compound	space group	system	theory	remark	result	experiment
CoFe₂MnNi	Fmm2, orthorhombic	+2% uniaxial strain along [010]	DFT-HSE06	-	DOS within ~0.2 eV of EF 0.365 states/eV per atom; degree of spin polarisation around EF -43.28 %; largest single-site spin moment (m_max) 3.546 μ_B	-
inverse spinel Zn2SnO4	Imma	(001) surface, ending in Zn over 2 O, from the bulk band edges	DFT-HSE06	-	valence band maximum below the vacuum level 6.67 eV	Zn2SnO4 (Fd-3m): surface ionisation energy 7.94 eV
Sc3Fe7Cu2	R-3m	-	DFT-r2SCAN	-	shear modulus 53.3 GPa; elastic modulus 139 GPa; ν 0.30; D_calc 6.33 g/cc; incompressibility K 117 GPa; universal elastic anisotropy index 0.21	-
a-GeAsSbTe (atomic ratio Ge:As:Sb:Te = 7:25:6:62)	-	-	r2SCAN+rVV10	a learned potential made the glass; its conductivities tend to be high	k_min(300 K) in the Cahill-Pohl model 0.24 W/m-K; high-temperature minimum thermal conductivity (Cahill model) 0.25 W/m-K; vL 2.21 km s⁻¹; transverse acoustic velocity 1.20 km s⁻¹	-